Computed values

Within r²SCAN, CsBF4 in Pnma is found to have a C44 of 3.9 GPa, a C55 of 6.8 GPa and a C66 of 9.2 GPa.